Calculations on La2Rh2Al (Immm) with r²SCAN yield a stiffness matrix element C11 of 135 GPa, a stiffness matrix element C12 of 58.6 GPa, a stiffness matrix element C13 of 91.1 GPa, a stiffness matrix element C22 of 138 GPa, a stiffness matrix element C23 of 56.7 GPa and a stiffness matrix element C33 of 128 GPa.

Calculations on a neutral Nb vacancy (site 2 of 3) in TaNb5C3 (R3) (36-atom cell) with r²SCAN yield an electronic DOS in a window of about ±0.4 eV centered on the Fermi energy of 0.491 states/eV per atom.

With r²SCAN, we obtain for the La4Cu6MnS10(1-13) surface (P-1) (outermost layer 2 S, subsurface La) a local magnetic moment of the topmost Mn atoms of 4.22 μB.

Calculations on ordered Sr0.2Ca0.8O (C2/m) (under biaxial strain of +1.6% in the (001) plane, other dimensions fixed) with PBEsol yield a static dielectric constant ε0 of 19.8.